Computed values

[r2SCAN+rVV10] La3CuSiS7 (space group P6_3): energy of formation = -1.92 eV/atom